Simulation summary

r²SCAN+rVV10 run on ZrPtS₄ (No. 164) finished: net magnetic moment = 0.00 μB per formula unit
DFT (PBE) run on Y₂RbH₆ (No. 139) finished: total magnetic moment per formula unit = 0.00 μB
DFT (r2SCAN) run on Ta₂HfN (No. 139) finished: total spin moment = 0.00 μB per formula unit
hybrid DFT (HSE06) run on Be4GeS6 (I-42d) finished: net magnetic moment = 0.00 μB/formula unit